Computed values

r²SCAN run on AsCaCo2Ge (I4mm, tetragonal) finished: slope of ln(magnetic moment) vs. ln(volume) = 3.04, B = 90.3 GPa
BEEF-vdW run on AlLuMn (Imma, orthorhombic) finished: net spin moment = 0.00 μ_B/atom
r2SCAN+rVV10 run on Br4CdCs2 (Pnma, orthorhombic) finished: phonon cutoff frequency = 210 cm^-1, highest Γ-point LO phonon wavenumber = 210 cm^-1, mean vibrational frequency = 76 cm^-1, ΘD from the first moment of the phonon DOS = 146 K, widest gap in the phonon density of states = 68 cm^-1, zero-point vibrational energy (ZPVE) = 14.2 meV/atom
r2SCAN+rVV10 run on Na3NpO4(OH)2·6H2O (C2/c, monoclinic), neptunium-237 Mössbauer spectra finished: Np isomer shift relative to NpAl2 = -80 mm/s, e²qQ for Np = -139.23 mm/s, Np-site Vzz = -71.2 ×10²¹ V/m², electric field gradient asymmetry η at the neptunium nucleus = 0.47
r²SCAN run on Au4Si4Y3 (Immm, orthorhombic) finished: volume = 19.7 A^3/atom
r²SCAN run on CuSn2Zr6 (P-62m, hexagonal) finished: Cu-site Vzz = 4.02 ×10²¹ V/m², electric field gradient asymmetry η at the copper nucleus = 0.00, Cu NQCC (absolute value) = 21.4 MHz, position of the highest-frequency peak in the copper NQR spectrum = 10.7 MHz, Sn-site Vzz = 10.4 ×10²¹ V/m², electric field gradient asymmetry η at the tin nucleus = 0.00
r2SCAN+rVV10 run on CaF2(111) [Fm-3m] grown on SrAu2O4(110) [I4_1/a] finished: ideal work of separation (W_sep) = 0.919 J/m2, shortest interatomic distance across the interface = 2.03 Å, interface dipole barrier = -0.604 eV
r2SCAN+rVV10 run on B2C8CuN8 (C2/m, monoclinic) finished: net spin moment = 0.05 μ_B/atom
r2SCAN with spin–orbit coupling run on As4Ba3H2O14 (C2/c, monoclinic) finished: r2SCAN Eg w/ SOC = 4.45 eV
HSE12s run on Co2NiPd2 (11-20) surface (R3m, rhombohedral), t_film = 5.2 Å (remark: doubtful: the run may have ended in a false, metastable or unconverged electronic or spin state) finished: density of states within about 0.2 eV of the Fermi energy = 0.300 states/eV per atom, degree of spin polarisation around EF = 4.85 %, largest on-site spin moment = 2.507 μ_B
r2SCAN+rVV10 shifted to the HSE06 gap run on C14H20N2S2 (P-1, triclinic) finished: long-wavelength refractive index = 1.79, high-frequency relative permittivity = 3.19, refractive index at 589 nm = 1.83, long-wavelength refractive-index anisotropy = 0.145, birefringence value (Δn) at λ = 589 nm = 0.168, Abbe number (νd) = 25
DD-RSH-CAM run on O4Sn3 (P4_2/mbc, tetragonal), substitutional carbon impurity at the oxygen site, Wyck. 8h, x/a = 0.1, y/b = 0.62, z/c = 0 (remark: further charges may be stable) finished: charge-state transition level (0/-1) referenced to the VBM = 1.02 eV, charge-state transition level (0/-1) under the CBM = 1.89 eV, charge-state transition level (-1/-2) referenced to the VBM = 1.59 eV, charge-state transition level (-1/-2) under the CBM = 1.32 eV
r2SCAN with spin–orbit coupling run on As5La3Ti (P6_3/mcm, hexagonal), hole transport (remark: The undoped crystal's own electrons and holes change the coefficient by 10 μV/K or more up to 10²¹ per cm³ at 300 K, up to 10²¹ at 600 K and up to 10²¹ at 900 K, and the second set's often at heavier doping and lower temperature too. Those values hang on the overlap, and on giving electrons and holes the same relaxation time. r2SCAN can close a real gap. HSE06 gives these bands no gap) finished: max. power factor/τ (T = 300 K) = 4.3 ×10¹⁰ W/(m K² s), max. power factor/τ (T = 600 K) = 10 ×10¹⁰ W/(m K² s), max. power factor/τ (T = 900 K) = 15 ×10¹⁰ W/(m K² s)
r²SCAN run on PdSi2 (100) surface (Cmce, orthorhombic), terminated by 2 Si over Pd finished: work function = 4.77 eV
r2SCAN+U+rVV10 run on Cl6FeRb2Sn (Immm, orthorhombic) finished: E_hull = 43 meV/atom, mass density = 3.26 g cm⁻³, SOC-corrected formation energy = -1.606 eV per atom
GGA-PBEsol run on K2HgSiTe4 (I-42m) finished: E_f = -0.51 eV per atom